Sr6ZrO8 in Fm-3m, Na_{Sr} center | the study of a defect (r2SCAN, against HSE06's band edges, with one trapped carrier's self-interaction removed) | defect formation enthalpy at mid-gap EF under the growth conditions most favourable to the defect: -0.31 eV
MgAl2O4 spinel in Fd-3m, interstitial Ne | the study of a defect (r2SCAN, against HSE06's band edges) | defect formation enthalpy at mid-gap EF under the growth conditions most favourable to the defect: 3.48 eV | formation energy of the interstitial with the Fermi level at midgap, referenced to the pure element: 3.48 eV
LaMg3Sb3 in R-3, Zn_{La} center | the study of a defect (r2SCAN+rVV10, against HSE06's band edges) | defect formation enthalpy at mid-gap EF under the growth conditions most favourable to the defect: 1.33 eV
Ga4SiO8 in C2/m, interstitial H | the study of a defect (r2SCAN, against HSE06's band edges) | defect formation enthalpy at mid-gap EF under the growth conditions most favourable to the defect: 0.57 eV
BeAl2O4 in Pnma, interstitial Cl | the study of a defect (r2SCAN+rVV10, against HSE06's band edges) | defect formation enthalpy at mid-gap EF under the growth conditions most favourable to the defect: 9.97 eV | interstitial incorporation energy of chlorine from its elemental phase, with the Fermi level at the centre of the band gap: 8.77 eV
GeAs4Se7 in P-3m1, Rh on Ge's site | the study of a defect (r2SCAN+rVV10, against HSE06's band edges) | defect formation enthalpy at mid-gap EF under the growth conditions most favourable to the defect: 1.12 eV
Bi2GeS4 in R-3m, Zn_{i} center | the study of a defect (r2SCAN+rVV10, against HSE06's band edges) | defect formation enthalpy at mid-gap EF under the growth conditions most favourable to the defect: 0.03 eV | formation energy of the interstitial with the Fermi level at midgap, referenced to the pure element: -1.31 eV
Ca2MgO3 in P-3m1, Mg_{i} center | the study of a defect (r2SCAN, against HSE06's band edges, with one trapped carrier's self-interaction removed) | defect formation enthalpy at mid-gap EF under the growth conditions most favourable to the defect: 1.62 eV | formation energy of the interstitial with the Fermi level at midgap, referenced to the pure element: 1.62 eV
alpha-Al2O3 in R-3c, Rh on Al's site | the study of a defect (r2SCAN, against HSE06's band edges) | defect formation enthalpy at mid-gap EF under the growth conditions most favourable to the defect: 0.81 eV
Y2ScN3 in P-3m1, Na_{i} center | the study of a defect (r2SCAN, against HSE06's band edges) | defect formation enthalpy at mid-gap EF under the growth conditions most favourable to the defect: 3.75 eV | formation energy of the interstitial with the Fermi level at midgap, referenced to the pure element: 3.75 eV